Compound & Space group & Method & Result \\
\hline
AuTaS2 & P-6m2 & DFT-PBE & volume of the unit cell 75.24 Å³; number of atoms in the cell 4 \\
Ti4FeZn & P4/mmm, no. 123 & DFT-PBEsol & unit cell volume (Z = 1) 88.06 Å³ \\
Zr5In & Cmmm, no. 65 & SOGGA11 & volume of the conventional unit cell (Z = 2) 279.8 Å³ \\
AuPb4 & Ccce, no. 68 & PBE+D3(BJ) & unit cell volume 580.0 Å³; number of formula units Z 4 \\